Computed values

HSE06 + spin-orbit coupling run on orthorhombic Pt3Cs2S4 in No. 69, CB electrons finished: (PF/τ)_max (300 K) = 26 ×10¹⁰ W/(m K² s), (PF/τ)_max (600 K) = 37 ×10¹⁰ W/(m K² s), (PF/τ)_max (900 K) = 39 ×10¹⁰ W/(m K² s)
r2SCAN run on monoclinic Pb3I2O6Cl4 in No. 15 finished: C46 = -1.1 GPa